First-principles data

MS-B86bl run on cubic GaPd2Zr in Fm-3m, cubic finished: unit cell volume (Z = 4) = 262.1 Å³, volume per atom = 16.38 Å³
r2SCAN+D3(BJ) run on orthorhombic WNb in Cmme, orthorhombic finished: unit-cell volume (8 atoms) = 132.7 Å³
DFT (PBE) run on monoclinic CeTl2P2S7 in P2_1/c, monoclinic finished: unit-cell volume = 1349 Å³, number of atoms in the cell = 48
rigid-ion Morse (force field) run on monoclinic SnSiO4 in P2_1, monoclinic (remark: doubtful: it relaxed to a cell whose proportions differ from the given one's by over 8%) finished: volume of the conventional unit cell = 174.1 Å³, number of formula units Z = 2
SevenNet-l3i5 (machine-learned potential) run on orthorhombic AlGaB2P4 in Amm2, orthorhombic finished: volume of the unit cell = 239.1 Å³, number of atoms in the cell = 16
SevenNet-0 (machine-learned potential) run on CoPt8 in I4/mmm finished: volume of the conventional unit cell (Z = 2) = 275.5 Å³
DFT (PBEsol) run on hexagonal Ta3Zr3SiAs2 in P-62m, hexagonal finished: unit-cell volume (Z = 1) = 158.4 Å³
r2SCAN meta-GGA run on Ag16Cu7Rh(PO4)8 in P1 finished: cell volume = 821.1 Å³, number of formula units Z = 1
r2SCAN meta-GGA run on cubic LuRbCs2H6 in Fm-3m, cubic finished: unit-cell volume (Z = 4) = 906.4 Å³
HSE06 hybrid DFT run on K3NaSn3Se8 in P4/nbm finished: cell volume V (Z = 2) = 955.2 Å³
DFT (PBEsol) run on trigonal W5Ta5N12 in P321, trigonal finished: unit-cell volume = 233.2 Å³, number of formula units Z = 1
r2SCAN meta-GGA run on GdAuOS in Cmme finished: unit cell volume (16 atoms) = 287.7 Å³
HSE06 hybrid DFT run on monoclinic CaGe4O9 in C2, monoclinic finished: unit cell volume = 340.2 Å³, number of formula units Z = 2
DFT (PBEsol) run on tetragonal Li2O in P4_2/mnm, tetragonal finished: unit cell volume = 56.11 Å³, number of atoms in the cell = 6, volume per atom = 9.351 Å³
SevenNet-l3i5 (machine-learned potential) run on monoclinic Al5AgNi2 in P2, monoclinic finished: unit cell volume = 113.6 Å³, number of formula units Z = 1
r2SCAN meta-GGA run on SrPbSn2O6 in P4/mmm finished: conventional cell volume = 134.6 Å³, number of atoms in the cell = 10, volume per atom = 13.46 Å³
r2SCAN+rVV10 run on rhombohedral ZrSc2BaSe6 in R-3, rhombohedral finished: volume of the conventional unit cell (hexagonal axes, 30 atoms) = 904.5 Å³
PET-OMat-S (machine-learned potential) run on Ga2PSb in P-4m2 finished: volume of the conventional unit cell (4 atoms) = 101.0 Å³
r2SCAN meta-GGA run on cubic PbCu26 in Fm-3m, cubic finished: unit cell volume = 1294 Å³, number of atoms in the cell = 108
HSE06+D3 run on monoclinic Te2ICl in C2/m, monoclinic finished: conventional cell volume (16 atoms) = 519.0 Å³, volume per atom = 32.44 Å³
DFT (PBE) run on orthorhombic CoFeMn in Fmm2, orthorhombic finished: unit cell volume = 129.7 Å³, number of atoms in the cell = 12
r2SCAN meta-GGA run on monoclinic Ga2Ge in C2, monoclinic finished: cell volume = 3015 Å³, number of atoms in the cell = 144
DFT (PBE) run on monoclinic CrTi4C5 in C2/m, monoclinic finished: volume of the unit cell = 196.4 Å³, number of formula units Z = 2
r2SCAN meta-GGA run on Mn2PdH in I-4m2 finished: volume of the unit cell (8 atoms) = 95.76 Å³